First-principles data

DFT (r2SCAN) gives Li2ZnN2 in P4_2/nmc a magnetic moment per formula unit of 2.0 μB.
r2SCAN+D4 gives AlGeSe3 in P-31m a magnetic moment per formula unit of 0.00 μB.